crystal; symmetry; system; theory; remark; lattice thermal conductivity κ_L of an individual 100 nm crystallite along the a axis [W/m·K]; b-axis lattice thermal conductivity of a single 100 nm grain [W/m·K]; κ_L along c in a single 100 nm grain [W/m·K]
NdAl3(BO3)4; R32; at 600 K; r2SCAN; -; 4.7; 4.7; 4.1
KNaSi2O5; P21/c; at 300 K; r2SCAN; -; 3.0; 1.2; 1.2
Bi2SrBa2; Cmc21, No. 36; evaluated at temperature T = 600 K; r2SCAN+rVV10; -; 0.35; 0.26; 0.28
InZn2SbO6; R3, No. 146; evaluated at temperature T = 600 K; r2SCAN; -; 2.3; 2.3; 2.2
alpha-ZnP2O6; C2/c; at 600 K; r2SCAN; -; 1.5; 1.4; 4.2
Ta2Sm2O7Cl2; C2/m, No. 12; evaluated at temperature T = 600 K; r2SCAN; -; 1.8; 4.3; 1.9
RuGaCa2O6; P21/c, No. 14; evaluated at temperature T = 300 K; r2SCAN; -; 4.8; 4.8; 5.2
WMo3Te4S4; P-6m2; at 300 K; r2SCAN+rVV10; "metallic, and in good metals electrons carry most of the heat; the lattice part leaves out scattering by electrons, so may be too high"; 22; 22; 0.27
SnNiO3; R-3, No. 148; evaluated at temperature T = 600 K; r2SCAN+U; -; 4.2; 4.2; 4.0
beta-HgB4O7; -; evaluated at temperature T = 300 K; r2SCAN; -; 3.8; 7.1; 6.8
SrUP2S8; P42/mbc; at 600 K; r2SCAN+rVV10; -; 0.55; 0.55; 0.92
ordered Hg0.5Cd0.5Te; Cm, No. 8; evaluated at temperature T = 300 K; r2SCAN+rVV10; -; 0.44; 0.57; 0.46
Mg3(BO3)2; Pnnm; at 600 K; r2SCAN; -; 5.7; 5.3; 4.2
BeCdTe2; Pna21, No. 33; evaluated at temperature T = 600 K; r2SCAN+rVV10; -; 1.3; 1.6; 1.4
ScUS3; Cmcm; at 300 K; r2SCAN; -; 4.4; 1.4; 3.0
KPtIO6; P312; at 300 K; r2SCAN; -; 7.8; 7.8; 0.78
MnLiF4; P21/c, No. 14; evaluated at temperature T = 300 K; r2SCAN+U; -; 2.2; 2.5; 3.1
MgSiO3; Pbcn; at 300 K; r2SCAN; -; 2.9; 3.0; 7.3
Ag3C2O6; P-1, No. 2; evaluated at temperature T = 300 K; r2SCAN+rVV10; -; 0.97; 0.89; 1.9
Hf3Ca2S8; C2/m, No. 12; evaluated at temperature T = 600 K; r2SCAN; -; 1.1; 1.3; 1.5
Sc4Te5S; C2/m; at 600 K; r2SCAN+rVV10; "metallic, and in good metals electrons carry most of the heat; the lattice part leaves out scattering by electrons, so may be too high"; 0.85; 1.5; 0.64
ilmenite-type BiNaO3; -; evaluated at temperature T = 300 K; r2SCAN; -; 4.3; 4.3; 1.6
chalcopyrite BeGeN2; -; evaluated at temperature T = 600 K; r2SCAN; -; 16; 16; 18
monoclinic beta-MoO3; -; evaluated at temperature T = 600 K; r2SCAN; -; 2.2; 2.3; 4.3
MnLaN2; Pmmn, No. 59; evaluated at temperature T = 600 K; r2SCAN; -; 2.8; 4.9; 2.0
MgCo2V2O8; C2/m; at 600 K; r2SCAN+U; -; 3.0; 2.9; 3.2
BiAs2S4; P1, No. 1; evaluated at temperature T = 300 K; r2SCAN+rVV10; -; 0.51; 0.54; 0.48
CsGdMo2O8; P2/c; at 600 K; r2SCAN; -; 0.49; 0.84; 1.1
Ho2CuS2O14Te2; P-1, No. 2; evaluated at temperature T = 600 K; r2SCAN; -; 1.4; 0.97; 1.0
PtMnSrO6; P312, No. 149; evaluated at temperature T = 600 K; r2SCAN; -; 3.1; 3.1; 1.4
BaCaSn; Pnma; at 300 K; r2SCAN; -; 1.1; 1.3; 1.1
YMoN3; Cmcm; at 300 K; r2SCAN; -; 12; 4.0; 8.9